Crystal, Space group, Theory, Result
HoCoC2, Amm2, r2SCAN meta-GGA, rms displacement of C along the a axis at 298 K 0.078 Å; u_rms(C) along b at 298 K 0.058 Å; rms thermal displacement of C atoms parallel to c at 298 K 0.065 Å
ZnMnGa4Se8, C2, r2SCAN+rVV10, rms displacement of Ga along the a axis at 298 K 0.108 Å; u_rms(Ga) along b at 298 K 0.101 Å; rms thermal displacement of Ga atoms parallel to c at 298 K 0.106 Å; rms displacement of Se along the a axis at 298 K 0.105 Å; u_rms(Se) along b at 298 K 0.104 Å; rms thermal displacement of Se atoms parallel to c at 298 K 0.103 Å
NiCoP4O12, C2/c, r2SCAN+U, rms displacement of Ni along the a axis at 298 K 0.075 Å; u_rms(Ni) along b at 298 K 0.074 Å; rms thermal displacement of Ni atoms parallel to c at 298 K 0.073 Å; rms displacement of Co along the a axis at 298 K 0.083 Å; u_rms(Co) along b at 298 K 0.072 Å; rms thermal displacement of Co atoms parallel to c at 298 K 0.087 Å
BaNd2CuO5, P4/mbm, r2SCAN meta-GGA, rms thermal displacement of O atoms parallel to c at 298 K 0.085 Å; root-mean-square displacement of oxygen perpendicular to the c axis at 298 K 0.092 Å
BaGd2PdO5, P4/mbm, r2SCAN meta-GGA, rms thermal displacement of Ba atoms parallel to c at 298 K 0.092 Å; root-mean-square displacement of barium perpendicular to the c axis at 298 K 0.083 Å; rms thermal displacement of Gd atoms parallel to c at 298 K 0.068 Å; root-mean-square displacement of gadolinium perpendicular to the c axis at 298 K 0.065 Å; rms thermal displacement of Pd atoms parallel to c at 298 K 0.052 Å; root-mean-square displacement of palladium perpendicular to the c axis at 298 K 0.064 Å
La3CuSiSe7, P6_3, r2SCAN+rVV10, rms thermal displacement of La atoms parallel to c at 298 K 0.092 Å; root-mean-square displacement of lanthanum perpendicular to the c axis at 298 K 0.088 Å; rms thermal displacement of Cu atoms parallel to c at 298 K 0.161 Å; root-mean-square displacement of copper perpendicular to the c axis at 298 K 0.100 Å; rms thermal displacement of Si atoms parallel to c at 298 K 0.081 Å; root-mean-square displacement of silicon perpendicular to the c axis at 298 K 0.092 Å
Rb3MnH5, I4/mcm, r2SCAN meta-GGA, rms thermal displacement of Rb atoms parallel to c at 298 K 0.168 Å; root-mean-square displacement of rubidium perpendicular to the c axis at 298 K 0.172 Å; rms thermal displacement of Mn atoms parallel to c at 298 K 0.130 Å; root-mean-square displacement of manganese perpendicular to the c axis at 298 K 0.154 Å; rms thermal displacement of H atoms parallel to c at 298 K 0.240 Å; root-mean-square displacement of hydrogen perpendicular to the c axis at 298 K 0.249 Å
CaMnOS, Cmc2_1, r2SCAN meta-GGA, rms displacement of O along the a axis at 298 K 0.097 Å; u_rms(O) along b at 298 K 0.094 Å; rms thermal displacement of O atoms parallel to c at 298 K 0.101 Å; rms displacement of S along the a axis at 298 K 0.090 Å; u_rms(S) along b at 298 K 0.103 Å; rms thermal displacement of S atoms parallel to c at 298 K 0.094 Å
Cs2Ag2ZrTe4, C222, r2SCAN+rVV10, rms displacement of Cs along the a axis at 298 K 0.161 Å; u_rms(Cs) along b at 298 K 0.167 Å; rms thermal displacement of Cs atoms parallel to c at 298 K 0.154 Å; rms displacement of Ag along the a axis at 298 K 0.146 Å; u_rms(Ag) along b at 298 K 0.172 Å; rms thermal displacement of Ag atoms parallel to c at 298 K 0.144 Å
SrTiSi2O7, Cmcm, r2SCAN meta-GGA, rms displacement of Sr along the a axis at 298 K 0.084 Å; u_rms(Sr) along b at 298 K 0.102 Å; rms thermal displacement of Sr atoms parallel to c at 298 K 0.081 Å; rms displacement of Ti along the a axis at 298 K 0.063 Å; u_rms(Ti) along b at 298 K 0.080 Å; rms thermal displacement of Ti atoms parallel to c at 298 K 0.066 Å
Rb4CdCl6, R-3c, r2SCAN+rVV10, rms thermal displacement of Rb atoms parallel to c at 298 K 0.151 Å; root-mean-square displacement of rubidium perpendicular to the c axis at 298 K 0.164 Å; rms thermal displacement of Cd atoms parallel to c at 298 K 0.121 Å; root-mean-square displacement of cadmium perpendicular to the c axis at 298 K 0.129 Å; rms thermal displacement of Cl atoms parallel to c at 298 K 0.144 Å; root-mean-square displacement of chlorine perpendicular to the c axis at 298 K 0.149 Å
Tm2Ni2Al, Immm, r2SCAN meta-GGA, rms displacement of Tm along the a axis at 298 K 0.090 Å; u_rms(Tm) along b at 298 K 0.080 Å; rms thermal displacement of Tm atoms parallel to c at 298 K 0.085 Å; rms displacement of Ni along the a axis at 298 K 0.083 Å; u_rms(Ni) along b at 298 K 0.092 Å; rms thermal displacement of Ni atoms parallel to c at 298 K 0.098 Å
KBaPS4, Pnma, r2SCAN+rVV10, rms displacement of K along the a axis at 298 K 0.245 Å; u_rms(K) along b at 298 K 0.170 Å; rms thermal displacement of K atoms parallel to c at 298 K 0.182 Å; rms displacement of Ba along the a axis at 298 K 0.124 Å; u_rms(Ba) along b at 298 K 0.127 Å; rms thermal displacement of Ba atoms parallel to c at 298 K 0.117 Å
Bi4Ir2O11, P-1, r2SCAN meta-GGA, rms displacement of O along the a axis at 298 K 0.084 Å; u_rms(O) along b at 298 K 0.088 Å; rms thermal displacement of O atoms parallel to c at 298 K 0.101 Å
Sr4AlRuO8, Cmmm, r2SCAN meta-GGA, rms displacement of Ru along the a axis at 298 K 0.050 Å; u_rms(Ru) along b at 298 K 0.055 Å; rms thermal displacement of Ru atoms parallel to c at 298 K 0.050 Å; rms displacement of O along the a axis at 298 K 0.082 Å; u_rms(O) along b at 298 K 0.078 Å; rms thermal displacement of O atoms parallel to c at 298 K 0.082 Å
InI, Cmcm, r2SCAN+rVV10, rms displacement of In along the a axis at 298 K 0.225 Å; u_rms(In) along b at 298 K 0.185 Å; rms thermal displacement of In atoms parallel to c at 298 K 0.201 Å; rms displacement of I along the a axis at 298 K 0.154 Å; u_rms(I) along b at 298 K 0.153 Å; rms thermal displacement of I atoms parallel to c at 298 K 0.159 Å